Simulation summary

- orthorhombic Nb2WMo3 [Cmm2]: DFT-PBEsol volume of the conventional unit cell 192.6 Å³, number of formula units Z 2, volume per atom 16.05 Å³
- GeSeS [Pc]: r²SCAN+D4 volume of the conventional unit cell 317.9 Å³, number of atoms in the cell 12
- trigonal MgZn5SeTe5 [P3m1]: DFT (LDA) volume of the conventional unit cell 332.2 Å³, number of atoms in the cell 12, volume per atom 27.69 Å³
- tetragonal V5MoFe4 [P4/mmm]: DFT-PBEsol volume of the conventional unit cell 119.8 Å³, number of formula units Z 1, volume per atom 11.98 Å³
- orthorhombic Ti3VSi4 [Pmmm]: DFT-PBEsol volume of the conventional unit cell 110.1 Å³, number of formula units Z 1, volume per atom 13.76 Å³
- triclinic Na2BiSbO4 [P1]: DFT-PBE volume of the conventional unit cell (24 atoms) 389.1 Å³
- rhombohedral Hg2AsI [R3m]: MACE-MPA-0 (machine-learned potential) volume of the conventional unit cell (hexagonal axes) 422.4 Å³, number of atoms in the cell 12
- orthorhombic BaVC [Pmm2]: DFT-r2SCAN volume of the conventional unit cell (Z = 24) 1943 Å³
- rhombohedral Y3MnCo8 [R3m]: DFT-r2SCAN volume of the conventional unit cell (hexagonal axes, 36 atoms) 530.6 Å³
- rhombohedral In8Sb3PAs4 [R3m]: PET-OMAD-S (machine-learned potential) volume of the conventional unit cell (hexagonal axes) 1448 Å³, number of atoms in the cell 48, volume per atom 30.17 Å³
- hexagonal PtCu2Sn2 [P-6m2]: PET-MAD-S 1.6 (machine-learned potential) volume of the conventional unit cell 91.17 Å³, number of formula units Z 1
- Ti3Ru4Zn [R-3m]: DFT-r2SCAN volume of the conventional unit cell (hexagonal axes, Z = 3) 338.2 Å³